Calculated properties

- Li2PmYS4 (space group P2/m, No. 10): r2SCAN meta-GGA nearest neighbours (Li–S) 2.73 Å, nearest neighbours (Y–S) 2.74 Å, nearest neighbours (Pm–S) 2.80 Å
- Ba8CoTi3Si8O32 (space group P4, No. 75): r2SCAN+U hole mass (in the ab plane) 5.7 m_e, hole mass (along c) 7.8 m_e